r2SCAN+rVV10 gives the hafnium titanium telluride Hf2TiTe4 (#12) an elastic stiffness constant C46 of 11.9 GPa. r²SCAN predicts that Ba3Au4Ge2 (C2/m) has an elastic stiffness constant C11 of 77.8 GPa, an elastic stiffness constant C12 of 38.4 GPa, an elastic stiffness constant C13 of 37.1 GPa, an elastic stiffness constant C22 of 104 GPa, an elastic stiffness constant C23 of 42.6 GPa and an elastic stiffness constant C33 of 81.8 GPa. r²SCAN predicts that the Ca-Ni-Zn compound CaNi5Zn7 (#44) has an elastic stiffness constant C44 of 31.2 GPa, an elastic stiffness constant C55 of 40.7 GPa and an elastic stiffness constant C66 of 51.4 GPa. r²SCAN predicts that the scandium hafnium niobium nitride Sc4Hf3NbN8 (#166) has an elastic stiffness constant C11 of 491 GPa, an elastic stiffness constant C12 of 121 GPa, an elastic stiffness constant C13 of 135 GPa, an elastic stiffness constant C33 of 477 GPa, an elastic stiffness constant C44 of 191 GPa and an elastic stiffness constant C14 of -15.8 GPa.